DFT results

Tl2NiGeO6 in C2/m
functional: r²SCAN+U
hole effective mass along the b axis: 2.1 m_0
effective mass of holes at 12° to the c-axis: 3.2 m_0
effective mass of holes at 12° to the bc-plane normal: 8.5 m_0

Cr1 Cu1 K2 Se4 in Fddd, no. 70
functional: r²SCAN + SOC
m_orb(Cu) for M ∥ c: 0.005 μB
m_orb(Cr) for M ∥ c: -0.014 μB
orbital magnetic moment of copper with spins along the b axis: 0.007 μB
orbital magnetic moment of chromium with spins along the b axis: -0.012 μB

B5 In1 Ir6 in C2/m, no. 12
functional: r2SCAN meta-GGA
DOS at the Fermi level (SOC included): 0.36 per eV per atom

Ag2 Ge1 Hg1 Se2 Te2 in C2, no. 5
functional: r²SCAN + SOC
remark: The undoped crystal's own electrons and holes change the coefficient by 10 μV/K or more up to 10¹⁸ per cm³ at 300 K, up to 10¹⁹ at 600 K and up to 10²⁰ at 900 K, and the second set's often at heavier doping and lower temperature too. Those values, of which some even have their sign reversed, hang on the gap, and on giving electrons and holes the same relaxation time. r2SCAN usually makes a gap too narrow. HSE06 gives these bands a gap of 0.46 eV
S (undoped, 300 K): -168 μV/K
S (undoped, 600 K): -119 μV/K
S (undoped, 900 K): -119 μV/K